Simulation summary

Within r2SCAN+rVV10, americium monotelluride in Fm3̄m, cubic is found to have a total spin moment of 7.0 μB per formula unit.
Hg₂BeTe₃ in Imm2, orthorhombic was studied in r²SCAN, where its total spin moment equals 0.00 μB per formula unit.
Within rVV10, rhombohedral La₂MnNiO₆ in R3̄, rhombohedral is found to have a total spin moment of 5.00 μB per formula unit.
Within r²SCAN, BaIr₂Ga₂ in I4/mmm, tetragonal is found to have a total spin moment of 0.00 μB per formula unit.
Within r2SCAN+rVV10, TaI₃Br in Cm, monoclinic is found to have a total spin moment of 0.00 μB per formula unit.
LaSbTe in I4/mmm, tetragonal was studied in r2SCAN+rVV10, where its total spin moment equals 0.00 μB per formula unit.
Within PBEsol, K2C8(BH4) in R3m is found to have a total spin moment of 0.00 μB per formula unit.
BaCuTe₂ in P4/nmm, tetragonal was studied in PBE, where its total spin moment equals 0.00 μB per formula unit.
LiCuMnS₂ in P4̄m2, tetragonal was studied in PBE, where its total spin moment equals 0.00 μB per formula unit.
Co₂Pt₄AuCu in P4mm, tetragonal was studied in PBEsol, where its total spin moment equals 4.94 μB per formula unit.
Ca3Ga2P4 in C2/c was studied in r²SCAN, where its total spin moment equals 0.00 μB per formula unit.
Ni₃Fe in C2/m, monoclinic was studied in PBEsol, where its total spin moment equals 4.43 μB per formula unit.
Within PBE, V₂WTiO₈ in Pm, monoclinic (remark: another spin order may be lower) is found to have a total spin moment of 3.27 μB per formula unit.
HgICl in Pmm2, orthorhombic was studied in HSE06+D3, where its total spin moment equals 0.00 μB per formula unit.
SnGe₅Si in I4̄, tetragonal was studied in r²SCAN, where its total spin moment equals 0.00 μB per formula unit.
Within PBE0, CaFeOTe in P2₁/m, monoclinic is found to have a total spin moment of 0.00 μB per formula unit.